Simulation summary

monoclinic Sc3AsS2Se4 in Cm, uniaxial [010] strain of +2.25% by r²SCAN+D3(BJ) => frequency of the lowest Γ-point optical mode (negative values denote imaginary frequencies) 61.54 cm-1
orthorhombic HfZr5Co6 in Immm by r2SCAN meta-GGA => magnetic moment 0.5 μB/atom
Li2AgAsS4 in I-42m, (100) surface, 5.5 Å film by sX-LDA => E_vac − E_VBM 6.5 eV
monoclinic ZnSiAsP in Cc, negative charge carriers (e⁻) by HSE06 + spin-orbit coupling => S (300 K, doping 1e+18 cm⁻³) -413 μV/K, S (300 K, doping 1e+19 cm⁻³) -233 μV/K, S (300 K, doping 1e+20 cm⁻³) -116 μV/K, S (300 K, doping 1e+21 cm⁻³) -33 μV/K
HfSnO4 in Pmmm, La substituting for Hf (site 2 of 2), 1 in 4 by r²SCANh (remark: doubtful: the run may have ended in a false, metastable or unconverged electronic or spin state) => calculated widest band gap in the vicinity of the Fermi level 2.856 eV, total spin magnetic moment of the cell 0.250 μ_B, maximum spin magnetic moment on a single atom 0.034 μ_B
hexagonal SiC in P63mc by r2SCAN meta-GGA => total (electronic + ionic) dielectric constant 10; vs experimental value: SiC (6H, P63mc): static permittivity = 9.66
orthorhombic ThP2 in Pnma by r2SCAN meta-GGA => ω_p 1.04 eV, Fermi velocity v_F (rms) 3.11 ×10⁵ m/s, ρ_0λ product 157 ×10⁻¹⁶ Ω m², minimum plasma frequency 0.72 eV, maximum plasma energy ħω_p 1.23 eV, product of resistivity and electron mean free path along the most favourable axis 112 ×10⁻¹⁶ Ω m²
monoclinic Sr4PtAg in C2/c by r2SCAN meta-GGA => calculated electronic band gap E_g with SOC included 0.00 eV
monoclinic Nb5W2Mo5 in C2/m by r2SCAN meta-GGA => first-neighbor distance r(Nb–W) 2.74 Å, first-neighbor distance r(W–Mo) 2.74 Å, first-neighbor distance r(Nb–Mo) 2.76 Å
melt-quenched amorphous Ti0.62Bi0.17Te0.21O1.915 by r²SCAN+rVV10 (remark: a learned potential made the glass) => dens. 5.21 g/cm3
cubic CaSnF6 in Fm-3m, antimony dopant on a tin site (Sb_Sn) by r²SCAN with HSE06 band edges => (+/0) CTL above the VBM 5.54 eV, (+/0) CTL below the CBM 2.56 eV, (0/-) CTL above the VBM 6.25 eV, (0/-) CTL below the CBM 1.85 eV
K2CdCl4 in C2/m, Br substituting for Cl (next to 2 Cd), 1 in 16 by DFT (PBEsol) => calculated widest band gap in the vicinity of the Fermi level 3.486 eV, calculated HOMO-LUMO gap 3.486 eV
monoclinic Hf2ZrSnSe8 in P2/m, antimony dopant on a selenium site (Sb_Se) (site 3 of 4), 1 in every 16 substituted by rVV10 (remark: doubtful: this method may have relaxed the cell to another structure than the given one) => density of states within about 0.4 eV of the Fermi energy 0.202 states/eV per atom
triclinic BaCo2(P2O7)2 in P-1 by r²SCAN+U shifted to the HSE06 gap => threshold energy for direct absorption of 1 per micrometer 2.96 eV, calculated optical absorption onset relative to E_g 0.00 eV, threshold energy for direct absorption of 10 per micrometer 3.07 eV, direct absorption coefficient at 589 nm 0.00 per μm, theoretical maximum power conversion efficiency of a 0.5 μm thick solar cell from direct absorption 5.1 %
monoclinic KEuP4O12 in P21/c by r2SCAN meta-GGA => EFG tensor eigenvalue V_zz for K -1.50 ×10²¹ V/m², asymmetry parameter of the electric field gradient at K 0.72, magnitude of the K quadrupole coupling constant 2.18 MHz, highest K NQR frequency 1.18 MHz
tetragonal La2Ni2O5 in P42/m, T = 300 K by r²SCAN+U => 50% quantile of the κ_L-weighted phonon frequency distribution for a 100 nm grain size 89 cm-1, 90% quantile of the κ_L-weighted phonon frequency distribution for a 100 nm grain size 318 cm-1
Hf2NbB6 in P6/mmm by r2SCAN meta-GGA => elastic stiffness coefficient c33 439.2 GPa, elastic stiffness coefficient c44 253.2 GPa, ν (Hill average) 0.167, polycrystalline longitudinal sound velocity 7.694 km/s, transverse sound velocity v_t of the polycrystalline aggregate 4.864 km/s, Debye temperature derived from elastic moduli 748.8 K
Mn2Si in P-62m by r2SCAN meta-GGA => density of states at the Fermi energy 0.35 per eV per atom
Na3Br2Cl in Immm by r²SCAN+rVV10 shifted to the HSE06 gap => threshold energy for direct absorption of 1 per micrometer 5.74 eV, calculated optical absorption onset relative to E_g 0.09 eV, threshold energy for direct absorption of 10 per micrometer 6.50 eV, direct absorption coefficient at 589 nm 0.00 per μm, theoretical maximum power conversion efficiency of a 0.5 μm thick solar cell from direct absorption 0.0 %
hexagonal Ba3(BO3)P in P63/mmc, T = 300 K by r2SCAN meta-GGA => 50% quantile of the κ_L-weighted phonon frequency distribution for a 100 nm grain size 48 cm-1, 90% quantile of the κ_L-weighted phonon frequency distribution for a 100 nm grain size 233 cm-1
monoclinic Cu2HgSiSe2S2(1 0 0) slab in C2, half a plane of Cu termination above Se by r2SCAN meta-GGA => calculated band gap at the surface 0.44 eV
YPt2In2 in P4/nmm by r2SCAN meta-GGA => N(E_F) with SOC 0.44 per eV per atom
Na2TaBiS6 in R-3 by r2SCAN meta-GGA => density of states within about 0.2 eV of the Fermi energy 0.487 states/eV per atom
chalcopyrite MgSiAs2, positive charge carriers (holes) by r²SCAN + spin-orbit coupling => S (600 K, doping 1e+18 cm⁻³) 572 μV/K, S (600 K, doping 1e+19 cm⁻³) 381 μV/K, S (600 K, doping 1e+20 cm⁻³) 228 μV/K, S (600 K, doping 1e+21 cm⁻³) 117 μV/K